Simulation summary

Task: estimate the rev-vdW-DF2 result for copper germanium telluride [Imm2, orthorhombic].
Answer: ρ 5.94 g/cm³, signed distance to the hull of all other phases (positive above) 21 meV atom⁻¹ and density of states at the Fermi energy 0.20 per eV per atom
Experimentally, Cu2GeTe3 (phase not stated) has a density of 5.92 g/cm³.

Q: What does r2SCAN give for Ni3BSb [Pm-3m, cubic]?
A: The ρ is 8.55 g/cm³, the signed distance to the hull of all other phases (positive above) is 255 meV atom⁻¹, the crystal binding energy relative to isolated atoms is 4.56 eV atom⁻¹ and the density of states at the Fermi energy is 0.57 per eV per atom.

Q: What does r2SCAN give for TaTl2RbS4 [Ama2, orthorhombic]?
A: The ρ is 5.51 g/cm³, the signed distance to the hull of all other phases (positive above) is 11 meV atom⁻¹ and the crystal binding energy relative to isolated atoms is 4.12 eV atom⁻¹.

Task: estimate the r²SCAN+rVV10 result for Ba2Ra2P2O [I4/mmm, tetragonal].
Answer: ρ 5.87 g/cm³, signed distance to the hull of all other phases (positive above) -26 meV atom⁻¹ and crystal binding energy relative to isolated atoms 4.18 eV atom⁻¹

Q: What does optB86b-vdW give for laitakarite (Bi4Se3)?
A: The ρ is 8.35 g/cm³, the signed distance to the hull of all other phases (positive above) is 0 meV atom⁻¹ and the density of states at the Fermi energy is 0.06 per eV per atom.

Q: What does r2SCAN give for CuY [Pm-3m, cubic]?
A: The ρ is 6.10 g/cm³, the signed distance to the hull of all other phases (positive above) is 21 meV atom⁻¹, the crystal binding energy relative to isolated atoms is 4.23 eV atom⁻¹ and the density of states at the Fermi energy is 0.53 per eV per atom.

Q: What does r2SCAN give for Cs2Li2PbO4 [C2/m]?
A: The ρ is 6.38 g/cm³ and the crystal binding energy relative to isolated atoms is 3.60 eV atom⁻¹.

Q: What does r2SCAN give for Ni4Fe8Y [I4/mmm, tetragonal]?
A: The ρ is 7.68 g/cm³, the signed distance to the hull of all other phases (positive above) is 32 meV atom⁻¹, the crystal binding energy relative to isolated atoms is 4.73 eV atom⁻¹ and the density of states at the Fermi energy is 0.59 per eV per atom.

Task: estimate the PBE result for lead diiodide [Pbcn, orthorhombic].
Answer: ρ 5.43 g/cm³, signed distance to the hull of all other phases (positive above) 38 meV atom⁻¹ and crystal binding energy relative to isolated atoms 2.49 eV atom⁻¹
Measurements on PbI2 (P-3m1) find a cohesive energy of 2.02 eV per atom (heats of formation). Measurements on PbI2 (hexagonal, P-3m1) find a density of 6160 kg/m³ (298 K).

Task: estimate the r²SCAN+rVV10 result for Te4Se5 [C2, monoclinic].
Answer: ρ 5.59 g/cm³, signed distance to the hull of all other phases (positive above) 0 meV atom⁻¹ and crystal binding energy relative to isolated atoms 2.61 eV atom⁻¹

Task: estimate the r2SCAN result for scheelite-type lead(II) molybdate.
Answer: ρ 6.78 g/cm³, signed distance to the hull of all other phases (positive above) -88 meV atom⁻¹ and crystal binding energy relative to isolated atoms 5.26 eV atom⁻¹
In experiments on it, the density is 6.7 g/cm³ (tetragonal, 298 K).

Q: What does r2SCAN give for LaMgAlSi2 [P3m1]?
A: The ρ is 3.53 g/cm³, the signed distance to the hull of all other phases (positive above) is 49 meV atom⁻¹, the crystal binding energy relative to isolated atoms is 4.17 eV atom⁻¹ and the density of states at the Fermi energy is 0.09 per eV per atom.

Task: estimate the r2SCAN result for SrTiO3 [Ima2].
Answer: ρ 5.10 g/cm³, signed distance to the hull of all other phases (positive above) -47 meV atom⁻¹ and crystal binding energy relative to isolated atoms 6.45 eV atom⁻¹
In the lab, SrTiO3 (Pm-3m) shows a density of 5.123 g/cm³ (298 K).

Task: estimate the r2SCAN result for Ca3Li4O5 [R-3m, rhombohedral].
Answer: ρ 2.88 g/cm³ and crystal binding energy relative to isolated atoms 4.82 eV atom⁻¹

Q: What does r2SCAN give for Pr6O7Se2 [P31m]?
A: The ρ is 6.23 g/cm³ and the signed distance to the hull of all other phases (positive above) is 53 meV atom⁻¹.

Q: What does r2SCAN give for ordered Fe3Ga0.5Al0.5 [P4/mmm, tetragonal]?
A: The ρ is 7.42 g/cm³, the signed distance to the hull of all other phases (positive above) is 4 meV atom⁻¹, the crystal binding energy relative to isolated atoms is 4.45 eV atom⁻¹ and the density of states at the Fermi energy is 0.40 per eV per atom.

Q: What does r2SCAN give for Ta2GdGe [Cmcm, orthorhombic]?
A: The ρ is 11.89 g/cm³, the signed distance to the hull of all other phases (positive above) is 36 meV atom⁻¹, the crystal binding energy relative to isolated atoms is 6.43 eV atom⁻¹ and the density of states at the Fermi energy is 0.52 per eV per atom.

Q: What does LDA give for Zn2Ni2La [I4/mmm, tetragonal]?
A: The ρ is 7.96 g/cm³ and the density of states at the Fermi energy is 0.78 per eV per atom.

Q: What does PBE give for Pd2ThLu [Amm2, orthorhombic]?
A: The ρ is 11.15 g/cm³, the signed distance to the hull of all other phases (positive above) is -11 meV atom⁻¹, the crystal binding energy relative to isolated atoms is 5.32 eV atom⁻¹ and the density of states at the Fermi energy is 0.80 per eV per atom.

Task: estimate the r2SCAN result for AlCu3Li2O6 [C2/m, monoclinic].
Answer: ρ 5.00 g/cm³ and crystal binding energy relative to isolated atoms 4.56 eV atom⁻¹

Q: What does r2SCAN give for OsCeB4 [Cmmm, orthorhombic]?
A: The ρ is 9.79 g/cm³, the signed distance to the hull of all other phases (positive above) is 3 meV atom⁻¹, the crystal binding energy relative to isolated atoms is 6.73 eV atom⁻¹ and the density of states at the Fermi energy is 0.40 per eV per atom.

Q: What does PBEsol give for wurtzite aluminium antimonide?
A: The ρ is 4.211 g/cm³, the average nearest-neighbour interatomic distance is 2.668 Å, the cell parameter a is 4.349 Å, the c-axis length is 7.162 Å and the ⟨d⟩ from the Sb site to its 4 NNs is 2.671 Å.
As measured, AlSb (cubic, F-43m) has a density of 4.26 g/cm³ (298 K).

Task: estimate the r2SCAN result for Zr2PtCu [Fm-3m].
Answer: ρ 10.15 g/cm³ and density of states at the Fermi energy 1.047 per eV per atom

Q: What does r2SCAN give for naumannite (silver(I) selenide)?
A: The ρ is 8.11 g/cm³, the signed distance to the hull of all other phases (positive above) is -71 meV atom⁻¹, the crystal binding energy relative to isolated atoms is 2.89 eV atom⁻¹ and the density of states at the Fermi energy is 0.02 per eV per atom.
Experimentally, it has a density of 8.216 g/cm³ (288 K) and a cohesive energy of 2.91 eV per atom (heats of formation).

Task: estimate the r2SCAN result for YSiB [P-6m2].
Answer: ρ 4.69 g/cm³, signed distance to the hull of all other phases (positive above) 26 meV atom⁻¹, crystal binding energy relative to isolated atoms 5.71 eV atom⁻¹ and density of states at the Fermi energy 0.16 per eV per atom

Task: estimate the r²SCAN+rVV10 result for Ag3BiS2Cl2 [R-3m].
Answer: ρ 6.51 g/cm³, signed distance to the hull of all other phases (positive above) 36 meV atom⁻¹ and crystal binding energy relative to isolated atoms 3.11 eV atom⁻¹

Q: What does PBE give for CaTa2O6 [P-31m] (no spin)?
A: The ρ is 6.71 g/cm³ and the crystal binding energy relative to isolated atoms is 7.09 eV atom⁻¹.

Task: estimate the r2SCAN result for PbAg4SI4 [P3m1, trigonal].
Answer: ρ 5.76 g/cm³, signed distance to the hull of all other phases (positive above) 33 meV atom⁻¹ and crystal binding energy relative to isolated atoms 2.58 eV atom⁻¹

Task: estimate the r2SCAN result for ThCs4O4 [I4/mmm, tetragonal].
Answer: ρ 6.75 g/cm³ and crystal binding energy relative to isolated atoms 4.28 eV atom⁻¹

Task: estimate the r²SCAN+rVV10 result for Nb6LaS8 [P-3, trigonal].
Answer: ρ 5.92 g/cm³, signed distance to the hull of all other phases (positive above) 71 meV atom⁻¹, crystal binding energy relative to isolated atoms 6.01 eV atom⁻¹ and density of states at the Fermi energy 0.36 per eV per atom

Q: What does r2SCAN give for Pd3GdH [P4mm, tetragonal]?
A: The ρ is 10.98 g/cm³, the crystal binding energy relative to isolated atoms is 4.40 eV atom⁻¹ and the density of states at the Fermi energy is 0.22 per eV per atom.

Task: estimate the r2SCAN result for Be12Sc [I4/mmm, tetragonal].
Answer: ρ 2.17 g/cm³, signed distance to the hull of all other phases (positive above) 50 meV atom⁻¹, crystal binding energy relative to isolated atoms 3.94 eV atom⁻¹ and density of states at the Fermi energy 0.18 per eV per atom